DFT results

Q: What does HSE06 + spin-orbit coupling give for AgInGa4Te8 (C2)?
A: The undoped conductivity over relaxation time (best conducting, 600 K) is 0.0022 ×10¹⁸ per Ω m s, the undoped conductivity over relaxation time (best conducting, 900 K) is 0.053 ×10¹⁸ per Ω m s, the undoped conductivity over relaxation time (second, 600 K) is 0.0020 ×10¹⁸ per Ω m s, the undoped conductivity over relaxation time (second, 900 K) is 0.049 ×10¹⁸ per Ω m s, the undoped conductivity over relaxation time (third, 600 K) is 0.0017 ×10¹⁸ per Ω m s and the undoped conductivity over relaxation time (third, 900 K) is 0.041 ×10¹⁸ per Ω m s.